* Zr4TiAl3 in Fmmm: DFT-PBEsol unit-cell volume 607.7 Å³, number of atoms in the cell 32
* cubic MoMn5 in F-43m: DFT-r2SCAN unit-cell volume (24 atoms) 311.8 Å³
* trigonal In2Al4N5As in P3m1: optPBE-vdW unit-cell volume 170.1 Å³, number of formula units Z 1, volume per atom 14.17 Å³
* NaCl-type AmP: MS-B86bl unit-cell volume 183.3 Å³, number of formula units Z 4
* cubic AgY in Pm-3m: DFT-r2SCAN unit-cell volume 47.74 Å³, number of atoms in the cell 2
* tetragonal LuCdAlC2 in P-4m2: DFT-PBE unit-cell volume 81.31 Å³, number of atoms in the cell 5
* cubic RuPdAs in F-43m: DFT-r2SCAN unit-cell volume (Z = 4) 189.7 Å³
* As3Se2 in R-3m: rev-vdW-DF2 unit-cell volume (hexagonal axes) 333.6 Å³, number of formula units Z 3
* hexagonal CsRb2Fe3F9 in P6_3/mmc: PBE+U unit-cell volume 488.1 Å³, number of formula units Z 2, volume per atom 16.27 Å³
* monoclinic CsSbS2 in C2/c: r²SCAN+rVV10 unit-cell volume 568.2 Å³, number of formula units Z 4
* Sr3NiNb2O9 in P-3m1: DFT-PBEsol unit-cell volume (Z = 1) 187.5 Å³, volume per atom 12.50 Å³
* orthorhombic LaTeI in Pmmn: r²SCAN+rVV10 unit-cell volume 258.1 Å³, number of atoms in the cell 6, volume per atom 43.02 Å³
* monoclinic In2AlBSb4 in Cm: DFT-PBEsol unit-cell volume 454.9 Å³, number of formula units Z 2
* trigonal ScTaNb in P3m1: MS1 unit-cell volume 58.07 Å³, number of formula units Z 1, volume per atom 19.36 Å³
* tetragonal RhCu in I4_1/amd: DFT-r2SCAN unit-cell volume 102.3 Å³, number of formula units Z 4
* ZnSb2 in Pna21: r²SCAN+rVV10 unit-cell volume (Z = 4) 367.8 Å³
* C5H8O3 in C2/c: HSE06+D3 unit-cell volume (Z = 4) 544.9 Å³
* Na2Li3Hg2Bi5 in I4mm: r²SCAN+rVV10 unit-cell volume (Z = 2) 606.2 Å³, volume per atom 25.26 Å³
* orthorhombic Y2Fe4Si3Ge in Amm2: DFT-HSE06 unit-cell volume 297.4 Å³, number of formula units Z 2
* orthorhombic HfVSn2O8 in Immm: SevenNet-0 (machine-learned potential) unit-cell volume (Z = 2) 290.5 Å³
* monoclinic ordered YTa0.5Nb0.5O4 in P2: MACE-MPA-0 (machine-learned potential) unit-cell volume (12 atoms) 152.6 Å³
* rhombohedral Ca2HgO3 in R-3m: DFT-r2SCAN unit-cell volume (hexagonal axes, Z = 3) 285.6 Å³
* cubic ZrV3C4 in Pm-3m: DFT-PBEsol unit-cell volume (Z = 1) 78.27 Å³
* tetragonal Li2MgZnAs2 in P-4m2: PET-OMAD-S (machine-learned potential) unit-cell volume 109.3 Å³, number of formula units Z 1, volume per atom 18.22 Å³
* trigonal MgCdTe2 in P-3m1: DFT-PBEsol unit-cell volume 319.2 Å³, number of formula units Z 3
* monoclinic Nd2OsSi2 in C2/m: DFT-r2SCAN unit-cell volume 432.2 Å³, number of atoms in the cell 20
* orthorhombic SrGaAlTe2S2 in Pnc2: PET-MAD-S 1.6 (machine-learned potential) unit-cell volume 404.5 Å³, number of formula units Z 2, volume per atom 28.90 Å³
* monoclinic C2H3AgClN in P2_1/m: PET-OMat-S+D3(BJ) (machine-learned potential) unit-cell volume (Z = 2) 213.8 Å³, volume per atom 13.37 Å³
* tetragonal NbSi4C5 in I-4m2: GFN1-xTB (tight binding) unit-cell volume (20 atoms) 236.3 Å³, volume per atom 11.82 Å³
* WPt3 in P4/mmm: PET-OMAD-S (machine-learned potential) unit-cell volume (Z = 1) 60.36 Å³
* VWTiRu in F-43m: OFR2 unit-cell volume 229.2 Å³, number of atoms in the cell 16
* Ge2Sn3C3 in Pm: LAK unit-cell volume 149.7 Å³, number of formula units Z 1